Computed values

tetragonal Fe2 Pd3 Zn1 in P4/mmm, #123; DFT-PBEsol (remark: another spin order may be lower); net moment per formula unit: 6.60 μB
alpha-osmium tetraphosphide; r2SCAN+rVV10; net moment per formula unit: 0.00 μB
orthorhombic Cu2 Ge1 O3 in Cmc2$_{1}$, #36; hybrid DFT (HSE06); net moment per formula unit: 0.00 μB
hexagonal Al1 Co1 Zr1 in P$\bar{6}$2m, #189; DFT (r2SCAN); net moment per formula unit: 0.00 μB
alpha-chromium(III) oxide; revPBE; net moment per formula unit: 0.00 μB
Ca2CuO3 in Pmmm; DFT (r2SCAN); net moment per formula unit: 0.00 μB
tetragonal Co2 Pt1 Ti2 in P4/mbm, #127; DFT (r2SCAN); net moment per formula unit: 0.00 μB
hexagonal In9 K1 Ni2 in P6/mmm, #191; r2SCAN+rVV10; net moment per formula unit: 0.00 μB
trigonal Ag2 Lu4 Na3 O10 Y1 in P$\bar{3}$m1, #164; DFT (r2SCAN); net moment per formula unit: 0.00 μB
orthorhombic Al1 Ga2 Mn2 in Cmmm, #65; DFT (LDA) (remark: another spin order may be lower); net moment per formula unit: 4.92 μB
AuSbTe in C2/c; DFT (r2SCAN); net moment per formula unit: 0.00 μB
MgAl2Te4 in R-3m; vdW-DF3-opt2; net moment per formula unit: 0.00 μB
trigonal Al1 Co1 Cu1 in P3m1, #156; DFT-PBEsol (remark: another spin order may be lower); net moment per formula unit: 1.07 μB
hexagonal Al2 Ca1 P2 in P6$_{3}$/mmc, #194; DFT (r2SCAN); net moment per formula unit: 0.00 μB
Ni3Sn-type lanthanum trialuminide in P6$_{3}$/mmc, #194; DFT (r2SCAN); net moment per formula unit: 0.00 μB
trigonal Ca1 H1 P1 Zn1 in P3m1, #156; hybrid DFT (HSE06); net moment per formula unit: 0.00 μB
monoclinic K2 Se3 Sn1 in C2/m, #12; DFT (r2SCAN); net moment per formula unit: 0.00 μB
orthorhombic Ca1 Cd1 Li1 Pt2 in Pmmn, #59; DFT (r2SCAN); net moment per formula unit: 0.00 μB
trigonal Br6 Cs2 Pu1 in P$\bar{3}$m1, #164; DFT (r2SCAN) (remark: another spin order may be lower); net moment per formula unit: 4.00 μB
cubic H6 Lu1 Na1 Os1 in F$\bar{4}$3m, #216; r2SCAN+rVV10; net moment per formula unit: 0.00 μB
tetragonal Nb1 O6 Sr2 V1 in I4/m, #87; r2SCAN+U; net moment per formula unit: 0.00 μB
cubic Al1 Co2 Ru1 in Fm$\bar{3}$m, #225; DFT (r2SCAN); net moment per formula unit: 4.75 μB
tetragonal Ce3 La4 O10 Te2 in I4/mmm, #139; DFT-PBE; net moment per formula unit: 0.00 μB
rhombohedral Ca2 Cd1 Li6 O6 in R$\bar{3}$, #148; DFT (r2SCAN); net moment per formula unit: 0.00 μB